{"formula": "rhombohedral Li2TiS3", "sg": "R-3", "xc": "DFT (r2SCAN)", "total (electronic + ionic) dielectric constant": 49.6}
{"formula": "monoclinic CuSn2GaO4", "sg": "C2/m", "xc": "DFT (r2SCAN)", "total (electronic + ionic) dielectric constant": 19.8}
{"formula": "rhombohedral Sr2BiSbO6", "sg": "R-3", "xc": "DFT (r2SCAN)", "total (electronic + ionic) dielectric constant": 29.7}
{"formula": "trigonal CsNaSeF6", "sg": "P312", "xc": "DFT (r2SCAN)", "total (electronic + ionic) dielectric constant": 12.2}
{"formula": "wurtzite ZnS", "sg": "P63mc", "measured": "ZnS (phase not stated): static permittivity 8.3 (300 K)", "xc": "DFT (r2SCAN)", "total (electronic + ionic) dielectric constant": 8.4}
{"formula": "rhombohedral BaSr2(PO4)2", "sg": "R-3m", "xc": "DFT (r2SCAN)", "total (electronic + ionic) dielectric constant": 12.5}
{"formula": "monoclinic BaHBrCl", "sg": "Pm", "case": "(001)-plane biaxial strain: -1%", "xc": "DFT (PBEsol)", "total (electronic + ionic) dielectric constant": 8.6}
{"formula": "monoclinic Ca3MoO6", "sg": "P21/c", "xc": "DFT (r2SCAN)", "total (electronic + ionic) dielectric constant": 29.0}
{"formula": "SiO2", "sg": "I-42d", "measured": "SiO2 (amorphous): static permittivity 3.78 (298 K)", "xc": "DFT (r2SCAN)", "total (electronic + ionic) dielectric constant": 3.8}
{"formula": "orthorhombic HgCd2SeS2", "sg": "Cmc21", "xc": "r2SCAN and r2SCAN+rVV10", "total (electronic + ionic) dielectric constant": 12.1}
{"formula": "trigonal CsTiO6I", "sg": "P312", "case": "(0001)-plane biaxial strain: -3%", "xc": "DFT (PBEsol)", "total (electronic + ionic) dielectric constant": 10.1}